First-principles data

crystal; space group; functional; result
In2LaPd; Cmcm; DFT (r2SCAN); "unit cell volume 381.8 Å³; number of atoms in the cell 16; volume per atom 23.86 Å³"
HfO4W; P21/c; PET-OMat-S (machine-learned potential); cell volume V (12 atoms) 151.2 Å³
SnPb3Se2Te2; Fmm2; hybrid DFT (HSE06); volume of the unit cell (32 atoms) 1033 Å³
AgAuCuTe4V; P222; DFT (LDA); unit cell volume (Z = 1) 213.0 Å³
NiO6PtTl2; R3; r2SCAN+U; "conventional cell volume (hexagonal axes) 356.1 Å³; number of formula units Z 3"
NaCl-type scandium monocarbide; -; DFT-PBE; "conventional cell volume (Z = 4) 102.6 Å³; volume per atom 12.83 Å³"
ZrSe2; Pca21; DFT (LDA); "cell volume V 267.7 Å³; number of formula units Z 4"
NbPd2Pt; P4/mmm; revTPSS; "cell volume 61.22 Å³; number of formula units Z 1"
SnGe8C; Cm; DFT-PBEsol; "volume of the conventional unit cell (Z = 2) 425.9 Å³; volume per atom 21.29 Å³"
PdTa3; Cmmm; MS-B86bl; conventional cell volume (8 atoms) 135.1 Å³
GePd8; I4/mmm; hybrid DFT (HSE06); "unit cell volume (Z = 2) 266.0 Å³; volume per atom 14.78 Å³"
Li3LuP2; P-3m1; DFT (r2SCAN); cell volume (6 atoms) 92.58 Å³
C2PbSnTi4; P2/m; DFT-PBEsol; "unit cell volume 120.3 Å³; number of formula units Z 1"
CGeV2; P63/mmc; PET-MAD-S 1.6 (machine-learned potential); "unit cell volume 94.38 Å³; number of atoms in the cell 8"
Ni6Ru2Al7Si2; P-3m1; DFT (r2SCAN); "cell volume 211.5 Å³; number of formula units Z 1"
AgS7Sc5Se; R3m; DFT (r2SCAN); "unit cell volume (hexagonal axes) 945.2 Å³; number of formula units Z 3; volume per atom 22.50 Å³"
Ag2CsF5; C2/c; r2SCAN+rVV10; "unit cell volume 569.9 Å³; number of formula units Z 4"
Co4GeSi3V2; Amm2; PET-OMat-S (machine-learned potential); "unit cell volume 256.1 Å³; number of formula units Z 2"
BaSiOS2; I-42m; DFT-PBE; "cell volume V 1035 Å³; number of formula units Z 8; volume per atom 25.87 Å³"
Ge2LuO7Y; C2; DFT-PBEsol; unit cell volume (22 atoms) 302.3 Å³
FeH4Na; Cmmm; rev-vdW-DF2; "volume of the unit cell (12 atoms) 112.0 Å³; volume per atom 9.334 Å³"
Ti2Cr2C3; C2/m; DFT (r2SCAN); "unit cell volume 145.4 Å³; number of formula units Z 2"
IrMoRh2; Amm2; DFT (r2SCAN); cell volume (16 atoms) 226.1 Å³
Ti2CH; R-3m; DFT-PBEsol; "unit cell volume (hexagonal axes) 116.5 Å³; number of formula units Z 3"
As4Mg3Sb2; R-3m; r2SCAN+rVV10; "unit cell volume (hexagonal axes) 681.5 Å³; number of formula units Z 3; volume per atom 25.24 Å³"
LaNiP2Pd; I-4m2; DFT (r2SCAN); "cell volume V 165.4 Å³; number of atoms in the cell 10"
C2GaV; P63mc; MACE-MPA-0 (machine-learned potential); "unit-cell volume (8 atoms) 96.61 Å³; volume per atom 12.08 Å³"
SnTi2Se6; C2/m; DFT (LDA); conventional cell volume (18 atoms) 400.8 Å³
AgLaYZn; F-43m; DFT-PBEsol; "unit cell volume 389.8 Å³; number of formula units Z 4; volume per atom 24.36 Å³"
Cd2SSe; P-4m2; Stillinger-Weber (force field); "conventional cell volume 104.9 Å³; number of formula units Z 1"
MoFeAs2; P21/m; DFT (r2SCAN); "volume of the unit cell 124.6 Å³; number of formula units Z 2; volume per atom 15.57 Å³"
Hf5TiCo4Li6; Amm2; DFT-PBEsol; "cell volume 510.9 Å³; number of formula units Z 2"